{"compound": "AlInN₂", "space_group": "No. 156", "method": "PET-MAD-S 1.6 (machine-learned potential)", "volume of the unit cell [Å³]": 51.50, "number of formula units Z": 1, "volume per atom [Å³]": 12.87}
{"compound": "CoSr₂O₄", "space_group": "No. 139", "method": "r2SCAN+U", "cell volume V (Z = 2) [Å³]": 184.0}
{"compound": "TaAgK₂Te₄", "space_group": "No. 70", "method": "r2SCAN+rVV10", "volume of the conventional unit cell (64 atoms) [Å³]": 2290}
{"compound": "TaTiSi₂", "space_group": "No. 71", "method": "PET-MAD-S 1.6 (machine-learned potential)", "unit cell volume [Å³]": 119.8, "number of formula units Z": 2}
{"compound": "CuTa₂", "space_group": "No. 140", "method": "r2SCAN+rVV10", "cell volume V (12 atoms) [Å³]": 188.4, "volume per atom [Å³]": 15.70}
{"compound": "Ag₃S₄O₁₆", "space_group": "No. 2", "method": "r2SCAN meta-GGA", "unit cell volume [Å³]": 325.2, "number of atoms in the cell": 23}
{"compound": "L12 AlZr₃", "method": "SCAN", "unit cell volume (4 atoms) [Å³]": 83.76}
{"compound": "Al₂CuCo", "space_group": "No. 123", "method": "DFT (PBE)", "volume of the unit cell (Z = 1) [Å³]": 50.01, "volume per atom [Å³]": 12.50}